{"compound": "GaN(10-10) covered by Li", "method": "r²SCAN with HSE06 band edges", "remark": "this method failed its lab check", "n-type Schottky barrier height [eV]": 0.91, "p-type Schottky barrier height [eV]": 2.25}
{"compound": "Ge(110) covered by NbIr", "method": "r²SCAN with HSE06 band edges", "remark": "this method failed its lab check", "n-type Schottky barrier height [eV]": 0.57, "p-type Schottky barrier height [eV]": 0.09}
{"compound": "Nb2Se3(10-1) (P21/m) contact on GeAsSe(001) (Pnna)", "method": "r²SCAN+rVV10 with HSE06 band edges", "remark": "this method failed a lab check: a barrier's change between two metals on one substrate", "n-type Schottky barrier height [eV]": 0.99, "p-type Schottky barrier height [eV]": 1.29}
{"compound": "Rh(111) (Fm-3m) contact on AlPO4(0001) (P3121)", "method": "r²SCAN+rVV10 with HSE06 band edges", "remark": "this method failed a lab check: a barrier's change between two metals on one substrate", "n-type Schottky barrier height [eV]": 3.77, "p-type Schottky barrier height [eV]": 4.07}
{"compound": "AlSb(001) covered by Mo3P", "method": "r²SCAN with HSE06 band edges", "remark": "this method failed its lab check", "n-type Schottky barrier height [eV]": 1.07, "p-type Schottky barrier height [eV]": 0.50}
{"compound": "Si(100) covered by C49-TiSi2, with B segregated at the interface", "method": "r²SCAN with HSE06 band edges", "remark": "this method failed its lab check", "n-type Schottky barrier height [eV]": 0.62, "p-type Schottky barrier height [eV]": 0.50}
{"compound": "Si(100) covered by Er3Si5, with Sc segregated at the interface", "method": "r²SCAN with HSE06 band edges", "remark": "this method failed its lab check; 4f levels left out", "n-type Schottky barrier height [eV]": 0.17, "p-type Schottky barrier height [eV]": 0.95}
{"compound": "ErAs on AlGaAs2(001)", "method": "r²SCAN with HSE06 band edges", "remark": "this method failed a lab check: a barrier's change between two contacts on one III–V crystal; this method failed a lab check: a barrier's change between two nitrides or other such compounds on Si or Ge; 4f levels left out", "n-type Schottky barrier height [eV]": 1.34, "p-type Schottky barrier height [eV]": 0.40}
{"compound": "Zr3O(10-11) (R-3c) contact on Ba2OTe(001) (P4/nmm)", "method": "r²SCAN+rVV10 with HSE06 band edges", "remark": "this method failed a lab check: a barrier's change between two metals on one substrate", "n-type Schottky barrier height [eV]": 0.0722, "p-type Schottky barrier height [eV]": 2.34}
{"compound": "La0.5Si0.5O1.27N0.32/GaN interface", "method": "r²SCAN with hybrid band edges", "remark": "a learned potential made the glass; this method failed a lab check: barrier for electrons", "conduction band discontinuity ΔE_c (positive if higher in La0.5Si0.5O1.27N0.32) [eV]": 2.55}
{"compound": "LaSe(100) (Fm-3m) contact on SnO2(100) (P42/mnm)", "method": "r²SCAN+rVV10 with HSE06 band edges", "remark": "this method failed a lab check: a barrier's change between two metals on one substrate", "n-type Schottky barrier height [eV]": -0.78, "p-type Schottky barrier height [eV]": 3.63}
{"compound": "β-Ga2O3(001) covered by Ca2In", "method": "r²SCAN with HSE06 band edges", "remark": "this method failed its lab check", "n-type Schottky barrier height [eV]": -0.31, "p-type Schottky barrier height [eV]": 4.49}
{"compound": "ScPd3(100) (Pm-3m) contact on Si(100) (Fd-3m)", "method": "r²SCAN+rVV10 with HSE06 band edges", "remark": "this method failed a lab check: a barrier's change between two metals on one substrate", "n-type Schottky barrier height [eV]": 0.765, "p-type Schottky barrier height [eV]": 0.351}
{"compound": "MoB2(01-12) (R-3m) contact on MgO(100) (Fm-3m)", "method": "r²SCAN+rVV10 with HSE06 band edges", "remark": "this method failed a lab check: a barrier's change between two metals on one substrate", "n-type Schottky barrier height [eV]": 3.20, "p-type Schottky barrier height [eV]": 3.49}
{"compound": "AlGaN2(0001) covered by WN", "method": "r²SCAN with HSE06 band edges", "remark": "this method failed its lab check", "n-type Schottky barrier height [eV]": 0.80, "p-type Schottky barrier height [eV]": 3.38}
{"compound": "ZrSiSe(001) (P4/nmm) contact on Ba2HfS4(001) (I4/mmm)", "method": "r²SCAN+rVV10 with HSE06 band edges", "remark": "this method failed a lab check: a barrier's change between two metals on one substrate", "n-type Schottky barrier height [eV]": 0.944, "p-type Schottky barrier height [eV]": 0.678}